First-principles data

Q: What does PBEsol give for Ag10HfTi (I4/mmm, tetragonal)?
A: The V/N is 16.9 Å³/atom.